First-principles data

According to DFT (r2SCAN), tetragonal Y$_2$Pt$_3$InSi$_4$ [P$\bar{4}$m2] has a mean interband ε″ (800–2500 nm) of 22. At the DFT (r2SCAN) level, hexagonal HoHg$_2$ [P6/mmm] shows a real permittivity ε′ at 633 nm of -4.2 and an imaginary part of the relative permittivity at 633 nm of 18. At the r²SCAN+rVV10 level, ZnIn2SnSb4 [I-42m] (at 300 K) shows a lattice thermal conductivity along the a axis of 11 W/m-K, a b-axis lattice thermal conductivity of 11 W/m-K and a κ$_L$ along c of 11 W/m-K. According to r²SCAN shifted to the HSE06 gap, Li3CuH4 [Pmn21] has a refractive index along the a axis at 589 nm of 2.10, a refractive index for 589 nm light polarised parallel to the b-axis of 2.13 and a refractive index along the c axis at 589 nm of 2.16. At the DFT (r2SCAN) level, trigonal PbPt$_2$O$_6$ [P$\bar{3}$1m] shows a density ρ of 10.42 g cm⁻³, a signed distance to the hull of all other phases (positive above) of 59 meV atom⁻¹, a cohesive energy per atom of 4.20 eV/atom and a density of states at the Fermi energy of 0.16 per eV per atom. According to DFT (r2SCAN), cubic SrSnO3 [Pm-3m] (+3% biaxial strain in the (111) plane) has a m$_e$* of 0.20 m0. At the hybrid DFT (HSE06) level, tetragonal YbAu$_2$Si$_2$ [I4/mmm] shows a calculated band gap E$_g$ of 0.00 eV. At the DFT (r2SCAN) level, orthorhombic YSc$_3$P$_4$ [Cmmm] shows a G-modulus of 67.5 GPa, a Young's modulus of elasticity of 165 GPa, a transverse contraction ratio of 0.22, a density ρ of 3.64 g cm⁻³, a bulk modulus of elasticity of 98.3 GPa and a universal anisotropy of 0.31. At the DFT (r2SCAN) level, beta-DyAl$_3$ [R$\bar{3}$m] shows a colour parameter L* of 82, an a* coordinate in CIELAB color space of 1, a b* value of 0.00 and a colour coordinate C* (CIELAB) of 1. At the DFT (r2SCAN) level, Zr4N2O5 [I4cm] (+1% biaxial strain in the (110) plane) shows a mean atomic volume of 12.1 A^3/atom. According to DFT (r2SCAN), orthorhombic Sc$_3$CuAl [Cmcm] has a nearest-neighbour bond length d(Sc–Cu) of 2.86 Å and a nearest-neighbour bond length d(Sc–Al) of 2.87 Å. According to DFT (r2SCAN), Ni3Ta7O20 [C2/m] has a mean atomic volume of 11.3 A^3/atom.